We ran HSE06+SOC on In0.6875Ga0.3125As/InAs on InP(001) and found that its conduction band offset (second layer relative to the first layer) is -0.068 eV, its valence band offset (first layer relative to the second layer) is -0.090 eV, its theoretical bandgap of the first layer is 0.477 eV and its theoretical bandgap of the second layer is 0.319 eV. When MnTl₂As₂S₅ (space group Cmce) is calculated with HSE06, the theoretical smallest direct gap is 2.52 eV and the theoretical band gap with SOC is 2.32 eV.